* intermetallic LiYbBi in #186: r2SCAN+rVV10 distance to the convex hull 9 meV atom⁻¹, atomisation energy per atom 3.02 eV atom⁻¹, DOS at EF 0.23 per eV per atom, unenhanced Sommerfeld coefficient γ 1.59 mJ/(mol K²), mass per unit volume 8.77 g cm⁻³, energy of formation including the spin-orbit interaction -0.842 eV atom⁻¹
* Ni3O2(BO3) in Pbam: r2SCAN+U distance to the convex hull 0.0 meV atom⁻¹, DOS at EF 0.13 per eV per atom, unenhanced Sommerfeld coefficient γ 2.88 mJ/(mol K²), mass per unit volume 5.41 g cm⁻³
* ScPtP (scandium platinum phosphide) in #189: r²SCAN distance to the convex hull 21 meV atom⁻¹, atomisation energy per atom 5.70 eV atom⁻¹, DOS at EF 0.13 per eV per atom, unenhanced Sommerfeld coefficient γ 0.93 mJ/(mol K²), mass per unit volume 9.44 g cm⁻³, energy of formation including the spin-orbit interaction -1.315 eV atom⁻¹
* Sc4SnCBi in #63: r²SCAN distance to the convex hull 35 meV atom⁻¹, atomisation energy per atom 5.03 eV atom⁻¹, DOS at EF 0.71 per eV per atom, unenhanced Sommerfeld coefficient γ 11.69 mJ/(mol K²), mass per unit volume 5.73 g cm⁻³, energy of formation including the spin-orbit interaction -0.837 eV atom⁻¹